Simulation summary

* SrNi2(PO4)2 (space group R-3): r²SCAN+U K0 83 GPa
* Fe4AlGaB4 (space group C2/m): SevenNet-l3i5 (machine-learned potential) K0 220 GPa
* Zr3NiCu2 (space group Cmmm): DFT (r2SCAN) K0 128 GPa
* AgPS2 (space group R-3): DFT (r2SCAN) K0 34 GPa
* Sc3Fe7B2 (space group P63/mmc): DFT (r2SCAN) K0 147 GPa
* MgVO2 (space group R-3m): r²SCAN+U K0 175 GPa
* ZnRuSbO6 (space group P42nm): DFT (r2SCAN) K0 199 GPa
* Hg2Zn4S5Se (space group R3m): DFT-PBEsol K0 68 GPa
* ZrNbO4 (space group C2/m): DFT (r2SCAN) K0 182 GPa
* Rh4AsP (space group P4/mmm): DFT (r2SCAN) K0 226 GPa
* NbW2Mo3 (space group Cmmm): DFT (r2SCAN) K0 271 GPa
* Chevrel-phase AgMo6S8: DFT (r2SCAN) K0 82 GPa
* Sr4PtAu (space group P4/mmm): DFT-PBEsol K0 31 GPa
* YTaRu2 (space group Fm-3m): DFT (r2SCAN) K0 190 GPa
* Zr2(PO4)2(SO4) (zirconium phosphate sulfate) (space group Cc): DFT (r2SCAN) K0 76 GPa
* Zr2CuAg3Si4 (space group C222): PET-OMAD-S (machine-learned potential) K0 134 GPa